Compound  Symmetry  Theory  Remark  Result
RhMg2  P-62m  r²SCAN  -  unit cell volume 151.0 Å³; number of atoms in the cell 9; volume per atom 16.78 Å³
InGaSSe  R3m  PBE+D3  -  volume of the unit cell (hexagonal axes, 12 atoms) 310.6 Å³
Pb4SSe2Te  F222  GFN1-xTB (tight binding)  -  volume of the conventional unit cell 848.5 Å³; number of formula units Z 4
TiSiC2  P-4m2  PET-OMat-S (machine-learned potential)  -  unit cell volume 47.84 Å³; number of atoms in the cell 4
PdAu  P-6m2  LDA  -  cell volume V 30.70 Å³; number of formula units Z 1
Fe4YB  P6/mmm  r²SCAN  -  unit cell volume 157.4 Å³; number of atoms in the cell 12; volume per atom 13.12 Å³
ZnBeTe2  Pmn21  SevenNet-l3i5+D3(BJ) (machine-learned potential)  -  unit cell volume 198.8 Å³; number of atoms in the cell 8; volume per atom 24.84 Å³
SrBaF2  C2/m  r²SCAN+SOC  -  volume of the conventional unit cell (8 atoms) 227.1 Å³
LuCl2Br  C2/m  optB88-vdW  -  volume of the unit cell 461.2 Å³; number of formula units Z 4
ZnPtSc  Cmcm  r²SCAN  -  unit cell volume (Z = 4) 205.2 Å³
SmNd2Rb3Te6  C2/m  r²SCAN+rVV10  -  volume of the unit cell 925.2 Å³; number of atoms in the cell 24
CeNdS3  Pnma  r²SCAN  -  unit cell volume 483.0 Å³; number of atoms in the cell 20
LaAu  Pnma  PBE  -  cell volume (8 atoms) 223.6 Å³
Pt3Ba3F16  P-1  r²SCAN  -  volume of the conventional unit cell (Z = 1) 334.8 Å³
orthorhombic BaI2  Pnma  r²SCAN  -  unit cell volume (12 atoms) 518.6 Å³
MgHgZnTe3  P2  PET-OMat-S (machine-learned potential)  -  cell volume V (Z = 1) 179.4 Å³
Mo4Ti3Ta  Pmm2  HSE06  -  unit cell volume (Z = 1) 130.3 Å³; volume per atom 16.28 Å³
RaBr4  P-1  r²SCAN  -  conventional cell volume 359.5 Å³; number of formula units Z 2
SnZrSr2O6  Fm-3m  r²SCAN  -  conventional cell volume (40 atoms) 552.1 Å³
TiRuRhIn  P42/mmc  r²SCAN  -  unit-cell volume 123.0 Å³; number of atoms in the cell 8
PmI3  P63/mmc  r²SCAN+rVV10  -  unit cell volume (Z = 2) 395.6 Å³
Al2PtIr  Fm-3m  MACE-MPA-0 (machine-learned potential)  -  cell volume (Z = 4) 226.2 Å³
RuFeLaBaO6  I-4  PBEsol  doubtful: a missing or small moment may come from starting with too little spin, or none  unit-cell volume (Z = 2) 243.2 Å³
Ga2EuAs2O7  R32  r²SCAN  -  volume of the conventional unit cell (hexagonal axes) 578.9 Å³; number of atoms in the cell 36; volume per atom 16.08 Å³
SbCl5  P63/mmc  r²SCAN+D4  -  unit cell volume 376.8 Å³; number of formula units Z 2
CuK2Sb  Cmcm  HSE06  -  cell volume V 530.7 Å³; number of atoms in the cell 16
SnIr2Ge  Pmmn  r²SCAN  -  unit cell volume 140.4 Å³; number of formula units Z 2
Ga8CuSc2  P4/mmm  PBE  -  volume of the unit cell (11 atoms) 191.6 Å³
Cu5Si2S  P21/m  r²SCAN  -  cell volume V (48 atoms) 673.9 Å³
ZrRhAlO5  P21/c  r²SCAN  -  unit cell volume 332.8 Å³; number of formula units Z 4; volume per atom 10.40 Å³
FeRuHfGe  F-43m  PBEsol  -  unit cell volume 223.2 Å³; number of formula units Z 4
Be2LiNaAs2  P-3m1  r²SCAN  -  conventional cell volume (6 atoms) 102.4 Å³; volume per atom 17.06 Å³